At the r²SCAN level, Sc5Ga2Sb2 (Cmce) shows a volume of the unit cell of 799.9 Å³ and a number of atoms in the cell of 36. According to r²SCAN, CoIrSb6 (C2/m) has a volume of the unit cell of 778.6 Å³ and a number of formula units Z of 4.